When a Ni2CaGe2(102) slab (I4/mmm, #139) (ISPIN = 1) is calculated with r2SCAN+rVV10, the work function is 3.7 eV.
When In5ScO8 (R-3m, #166) is calculated with r2SCAN+rVV10, the bulk modulus is 148 GPa.
We ran r²SCAN on non-crystalline 35.1In2O3-43.2SnO2-21.6WO3 (mol%) (remark: a learned potential made the glass) and found that its static dielectric constant is 16.136.
We ran r2SCAN+U on K2MnV2O7 (P-421m) and found that its bulk modulus is 39 GPa.
When HfSrGe2O7 (C2, #5) is calculated with r²SCAN, the electron Frohlich coupling is 2.32, the electron polaron binding is 137 meV, the electron polaron mass is 0.70 m_e, the hole Frohlich coupling is 5.74 and the mean longitudinal polar phonon is 57 meV.
We ran r2SCAN with HSE06 band edges on the Si(001)–Hf2Si interface, with Ca segregated at the interface (remark: this method failed its lab check) and found that its electron barrier is 0.22 eV and its hole barrier is 0.89 eV.
When Pt2VMoSe8 (P2, #3) is calculated with PBEsol+DMFT, the largest lasting moment of a d shell in the paramagnet is 0.976 μB, the largest instantaneous moment of a d shell is 2.039 μB and the mass enhancement of the quasiparticles is 1.920.
When the WN(0001)/GeS(100) interface is calculated with r2SCAN+rVV10 (remark: this method failed a lab check: work of separation), the work of separation is 2.82 J/m².
When C4H6N2O4 (P-1, #2) is calculated with r2SCAN+rVV10, the mean Bader charge (C) is 1.42 e, the mean Bader charge (H) is 0.30 e, the mean Bader charge (O) is -1.21 e and the mean Bader charge (N) is -1.32 e.
When PtNi3Y4 (Pmm2, #25) is calculated with r²SCAN, the permittivity at 633 nm (ε1) is -4.0 and the permittivity at 633 nm (ε2) is 19.
We ran r²SCAN on Rb3PTe4 (I-43m, #217) and found that its hole mass (harmonic mean over directions) is 1.077 m_e.
We ran r2SCAN with spin–orbit coupling on valence-band holes in scheelite-type zirconium silicate and found that its highest power factor over relaxation time (300 K) is 21 ×10¹⁰ W/(m K² s), its highest power factor over relaxation time (600 K) is 41 ×10¹⁰ W/(m K² s) and its highest power factor over relaxation time (900 K) is 48 ×10¹⁰ W/(m K² s).
When n-type conduction in Bi4GeTe7 (P-3m1, #164) is calculated with HSE06 with spin–orbit coupling, the Seebeck coefficient at 600 K (doping 1e+19 per cm³) is -75 μV/K and the Seebeck coefficient at 600 K (doping 1e+20 per cm³) is -96 μV/K.
We ran r²SCAN on Pd11CoSi6 (Amm2, #38) and found that its largest atomic moment is 1.40 μB, its magnetisation is 0.00 T, its size of the spin polarisation at Fermi level is 0.00 % and its lead of parallel spins over the best other order is -10 meV per magnetic atom.
We ran r²SCAN on LaAsS3 (Pna2_1, #33) and found that its mean longitudinal polar phonon is 31 meV.
We ran r2SCAN+rVV10 on BiCaSe2F (P4/nmm, #129) and found that its layer thickness between outermost nuclei is 11.55 Å, its layer strain when freed is -0.5 %, its layer spacing in the crystal is 14.39 Å and its shortest contact between layers is 3.48 Å.